Compound & Symmetry & System & Method & Remark & Result \\
\hline
Ba$_3$LaMn$_2$O$_8$ & Amm2, orthorhombic & - & HSE06 & - & calculated gap of one spin 4.13 eV \\
Ga$_{0.87}$Sn$_{0.13}$O$_x$ glass & - & - & r2SCAN+rVV10 & a learned potential made the glass; this method failed its lab check; its conductivities tend to be low & Allen-Feldman thermal conductivity at 300 K 0.897 W/(m K); thermal diffusivity at 300 K 0.347 mm²/s \\
Rb$_4$ClF$_3$ & Cmmm, orthorhombic & - & r2SCAN+rVV10 & - & mean Bader charge (Rb) 0.87 e; mean Bader charge (Cl) -0.83 e; mean Bader charge (F) -0.88 e \\
Ti$_3$PtSe$_6$ & R$\bar{3}$, rhombohedral & neutral platinum on the selenium site (Pt$_{Se}$), 30-atom cell & HSE06 & doubtful: the average over energy may be far from the value at the Fermi level itself, and can even change the other way & density of states within about 0.4 eV of the Fermi level 0.335 states/eV per atom \\
Fr$_2$TlBr$_4$ & I4/mmm, tetragonal & - & r2SCAN+rVV10 & - & wavelength (dip in reflectance) 460 nm; reflectance (dip in reflectance) 7 % \\
Ti3InC2 & P63/mmc & - & r²SCAN & - & volume 13.4 Å³/atom \\
orthorhombic KCaF$_3$ & Pnma, orthorhombic & fluorine-site vacancy (V$_{F}$), site 4c at 0.47 0.25 0.58 & r2SCAN with HSE06 band edges & - & unpaired electrons (charge +1) 0.00; unpaired electrons (charge 0) 1; unpaired electrons (charge -1) 0.00 \\
Ba$_3$YInS$_6$ & R$\bar{3}$c, rhombohedral & at 600 K & r2SCAN+rVV10 & - & lattice thermal conductivity within one 100 nm grain (a) 0.80 W/(m K); lattice thermal conductivity within one 100 nm grain (b) 0.80 W/(m K); lattice thermal conductivity within one 100 nm grain (c) 1.2 W/(m K) \\